Computed values

[r2SCAN shifted to the HSE06 gap] EuSi(PO4)2 [C2/m]: direct-transition absorption onset at α = 1 × 10⁴ cm⁻¹ = 4.59 eV, theoretical blueshift of the absorption onset from the bandgap = 0.80 eV, direct-transition absorption onset at α = 10 × 10⁴ cm⁻¹ = 4.88 eV, direct absorption coefficient at 589 nm = 0.00 per μm, maximum theoretical PV efficiency for a 0.5-micrometer-thick absorber (direct absorption only) = 0.0 %
[r2SCAN shifted to the HSE06 gap] Na4Ce3PuS8 [R-3m]: direct-transition absorption onset at α = 1 × 10⁴ cm⁻¹ = 2.78 eV, theoretical blueshift of the absorption onset from the bandgap = 0.00 eV, direct-transition absorption onset at α = 10 × 10⁴ cm⁻¹ = 4.84 eV, direct absorption coefficient at 589 nm = 0.00 per μm, maximum theoretical PV efficiency for a 0.5-micrometer-thick absorber (direct absorption only) = 4.5 %
[r2SCAN shifted to the HSE06 gap with spin–orbit coupling] Na2PbI4 [Cmmm]: direct-transition absorption onset at α = 1 × 10⁴ cm⁻¹ = 3.04 eV, theoretical blueshift of the absorption onset from the bandgap = 0.13 eV, direct-transition absorption onset at α = 10 × 10⁴ cm⁻¹ = 3.14 eV, direct absorption coefficient at 589 nm = 0.00 per μm, maximum theoretical PV efficiency for a 0.5-micrometer-thick absorber (direct absorption only) = 4.0 %
[r2SCAN+rVV10 shifted to the HSE06 gap] C2H9N9O [P-1]: direct-transition absorption onset at α = 1 × 10⁴ cm⁻¹ = 5.60 eV, theoretical blueshift of the absorption onset from the bandgap = 0.06 eV, direct-transition absorption onset at α = 10 × 10⁴ cm⁻¹ = 5.68 eV, direct absorption coefficient at 589 nm = 0.00 per μm, maximum theoretical PV efficiency for a 0.5-micrometer-thick absorber (direct absorption only) = 0.0 %
[r2SCAN+rVV10 shifted to the HSE06 gap] La2SnBr8 [C2/m]: direct-transition absorption onset at α = 1 × 10⁴ cm⁻¹ = 3.43 eV, theoretical blueshift of the absorption onset from the bandgap = 0.23 eV, direct-transition absorption onset at α = 10 × 10⁴ cm⁻¹ = 3.61 eV, direct absorption coefficient at 589 nm = 0.00 per μm, maximum theoretical PV efficiency for a 0.5-micrometer-thick absorber (direct absorption only) = 1.5 %
[r2SCAN shifted to the HSE06 gap] Na2TiOS2 [P21/c]: direct-transition absorption onset at α = 1 × 10⁴ cm⁻¹ = 3.76 eV, theoretical blueshift of the absorption onset from the bandgap = 0.10 eV, direct-transition absorption onset at α = 10 × 10⁴ cm⁻¹ = 3.82 eV, direct absorption coefficient at 589 nm = 0.00 per μm, maximum theoretical PV efficiency for a 0.5-micrometer-thick absorber (direct absorption only) = 0.4 %
[r2SCAN+rVV10 shifted to the HSE06 gap] FrGdZnSe3 [Cmcm]: direct-transition absorption onset at α = 1 × 10⁴ cm⁻¹ = 3.16 eV, theoretical blueshift of the absorption onset from the bandgap = 0.16 eV, direct-transition absorption onset at α = 10 × 10⁴ cm⁻¹ = 3.47 eV, direct absorption coefficient at 589 nm = 0.00 per μm, maximum theoretical PV efficiency for a 0.5-micrometer-thick absorber (direct absorption only) = 3.1 %
[r2SCAN+rVV10 shifted to the HSE06 gap] germanium tetrahydride [P212121]: direct-transition absorption onset at α = 1 × 10⁴ cm⁻¹ = 7.25 eV, theoretical blueshift of the absorption onset from the bandgap = 0.03 eV, direct-transition absorption onset at α = 10 × 10⁴ cm⁻¹ = 7.66 eV, direct absorption coefficient at 589 nm = 0.00 per μm, maximum theoretical PV efficiency for a 0.5-micrometer-thick absorber (direct absorption only) = 0.0 %
[r2SCAN+U shifted to the HSE06 gap] Rb3Zn2MnF9 [P-3m1]: direct-transition absorption onset at α = 1 × 10⁴ cm⁻¹ = 6.15 eV, theoretical blueshift of the absorption onset from the bandgap = 1.35 eV, direct-transition absorption onset at α = 10 × 10⁴ cm⁻¹ = 7.94 eV, direct absorption coefficient at 589 nm = 0.00 per μm, maximum theoretical PV efficiency for a 0.5-micrometer-thick absorber (direct absorption only) = 0.0 %
[r2SCAN+U+rVV10 shifted to the HSE06 gap] K5TiCl8 [Cmmm]: direct-transition absorption onset at α = 1 × 10⁴ cm⁻¹ = 4.74 eV, theoretical blueshift of the absorption onset from the bandgap = 1.83 eV, direct-transition absorption onset at α = 10 × 10⁴ cm⁻¹ = 5.08 eV, direct absorption coefficient at 589 nm = 0.00 per μm, maximum theoretical PV efficiency for a 0.5-micrometer-thick absorber (direct absorption only) = 0.0 %
[r2SCAN shifted to the HSE06 gap with spin–orbit coupling] Rb2PbP2O7 [C2/c]: direct-transition absorption onset at α = 1 × 10⁴ cm⁻¹ = 5.33 eV, theoretical blueshift of the absorption onset from the bandgap = 0.17 eV, direct-transition absorption onset at α = 10 × 10⁴ cm⁻¹ = 5.39 eV, direct absorption coefficient at 589 nm = 0.00 per μm, maximum theoretical PV efficiency for a 0.5-micrometer-thick absorber (direct absorption only) = 0.0 %
[r2SCAN+rVV10 shifted to the HSE06 gap] KMgScS3 [P21/m]: direct-transition absorption onset at α = 1 × 10⁴ cm⁻¹ = 3.74 eV, theoretical blueshift of the absorption onset from the bandgap = 0.47 eV, direct-transition absorption onset at α = 10 × 10⁴ cm⁻¹ = 3.96 eV, direct absorption coefficient at 589 nm = 0.00 per μm, maximum theoretical PV efficiency for a 0.5-micrometer-thick absorber (direct absorption only) = 0.5 %
[r2SCAN shifted to the HSE06 gap] Rb3Ca2PuO6 [C2/m]: direct-transition absorption onset at α = 1 × 10⁴ cm⁻¹ = 4.67 eV, theoretical blueshift of the absorption onset from the bandgap = 1.52 eV, direct-transition absorption onset at α = 10 × 10⁴ cm⁻¹ = 5.27 eV, direct absorption coefficient at 589 nm = 0.00 per μm, maximum theoretical PV efficiency for a 0.5-micrometer-thick absorber (direct absorption only) = 0.3 %
[r2SCAN+U+rVV10 shifted to the HSE06 gap] KNiInCl6 [P312]: direct-transition absorption onset at α = 1 × 10⁴ cm⁻¹ = 4.99 eV, theoretical blueshift of the absorption onset from the bandgap = 0.36 eV, direct-transition absorption onset at α = 10 × 10⁴ cm⁻¹ = 5.07 eV, direct absorption coefficient at 589 nm = 0.00 per μm, maximum theoretical PV efficiency for a 0.5-micrometer-thick absorber (direct absorption only) = 0.0 %
[r2SCAN+rVV10 shifted to the HSE06 gap] RbKHfS3 [C2/c]: direct-transition absorption onset at α = 1 × 10⁴ cm⁻¹ = 3.40 eV, theoretical blueshift of the absorption onset from the bandgap = 0.24 eV, direct-transition absorption onset at α = 10 × 10⁴ cm⁻¹ = 3.59 eV, direct absorption coefficient at 589 nm = 0.00 per μm, maximum theoretical PV efficiency for a 0.5-micrometer-thick absorber (direct absorption only) = 1.6 %
[r2SCAN+U+rVV10 shifted to the HSE06 gap] CaCo2Mn4O12 [P1]: direct-transition absorption onset at α = 1 × 10⁴ cm⁻¹ = 3.57 eV, theoretical blueshift of the absorption onset from the bandgap = 0.27 eV, direct-transition absorption onset at α = 10 × 10⁴ cm⁻¹ = 3.87 eV, direct absorption coefficient at 589 nm = 0.00 per μm, maximum theoretical PV efficiency for a 0.5-micrometer-thick absorber (direct absorption only) = 0.9 %
[r2SCAN shifted to the HSE06 gap] Ag3Zn2F7 [I4/mmm]: direct-transition absorption onset at α = 1 × 10⁴ cm⁻¹ = 4.04 eV, theoretical blueshift of the absorption onset from the bandgap = 0.82 eV, direct-transition absorption onset at α = 10 × 10⁴ cm⁻¹ = 5.91 eV, direct absorption coefficient at 589 nm = 0.00 per μm, maximum theoretical PV efficiency for a 0.5-micrometer-thick absorber (direct absorption only) = 0.2 %
[r2SCAN shifted to the HSE06 gap] AgCuScF6 [C2/c]: direct-transition absorption onset at α = 1 × 10⁴ cm⁻¹ = 3.48 eV, theoretical blueshift of the absorption onset from the bandgap = 0.00 eV, direct-transition absorption onset at α = 10 × 10⁴ cm⁻¹ = 3.50 eV, direct absorption coefficient at 589 nm = 0.00 per μm, maximum theoretical PV efficiency for a 0.5-micrometer-thick absorber (direct absorption only) = 1.1 %
[r2SCAN shifted to the HSE06 gap] cuprous sulfate [C2/c]: direct-transition absorption onset at α = 1 × 10⁴ cm⁻¹ = 3.81 eV, theoretical blueshift of the absorption onset from the bandgap = 0.77 eV, direct-transition absorption onset at α = 10 × 10⁴ cm⁻¹ = 4.37 eV, direct absorption coefficient at 589 nm = 0.00 per μm, maximum theoretical PV efficiency for a 0.5-micrometer-thick absorber (direct absorption only) = 0.6 %
[r2SCAN shifted to the HSE06 gap] NaZrVO5 [C2/c]: direct-transition absorption onset at α = 1 × 10⁴ cm⁻¹ = 4.32 eV, theoretical blueshift of the absorption onset from the bandgap = 0.24 eV, direct-transition absorption onset at α = 10 × 10⁴ cm⁻¹ = 4.75 eV, direct absorption coefficient at 589 nm = 0.00 per μm, maximum theoretical PV efficiency for a 0.5-micrometer-thick absorber (direct absorption only) = 0.0 %
[r2SCAN shifted to the HSE06 gap] K5AuF8 [I-4]: direct-transition absorption onset at α = 1 × 10⁴ cm⁻¹ = 3.88 eV, theoretical blueshift of the absorption onset from the bandgap = 0.09 eV, direct-transition absorption onset at α = 10 × 10⁴ cm⁻¹ = 6.57 eV, direct absorption coefficient at 589 nm = 0.00 per μm, maximum theoretical PV efficiency for a 0.5-micrometer-thick absorber (direct absorption only) = 0.1 %
[r2SCAN+rVV10 shifted to the HSE06 gap] PuSBr [Pmmn]: direct-transition absorption onset at α = 1 × 10⁴ cm⁻¹ = 2.85 eV, theoretical blueshift of the absorption onset from the bandgap = 0.18 eV, direct-transition absorption onset at α = 10 × 10⁴ cm⁻¹ = 3.36 eV, direct absorption coefficient at 589 nm = 0.00 per μm, maximum theoretical PV efficiency for a 0.5-micrometer-thick absorber (direct absorption only) = 5.8 %
[r2SCAN+rVV10 shifted to the HSE06 gap] Cs4HBrCl2 [P2/m]: direct-transition absorption onset at α = 1 × 10⁴ cm⁻¹ = 4.54 eV, theoretical blueshift of the absorption onset from the bandgap = 0.24 eV, direct-transition absorption onset at α = 10 × 10⁴ cm⁻¹ = 4.75 eV, direct absorption coefficient at 589 nm = 0.00 per μm, maximum theoretical PV efficiency for a 0.5-micrometer-thick absorber (direct absorption only) = 0.0 %
[r2SCAN+rVV10 shifted to the HSE06 gap] RbSrBiBr6 [P-31c]: direct-transition absorption onset at α = 1 × 10⁴ cm⁻¹ = 4.69 eV, theoretical blueshift of the absorption onset from the bandgap = 0.01 eV, direct-transition absorption onset at α = 10 × 10⁴ cm⁻¹ = 4.69 eV, direct absorption coefficient at 589 nm = 0.00 per μm, maximum theoretical PV efficiency for a 0.5-micrometer-thick absorber (direct absorption only) = 0.0 %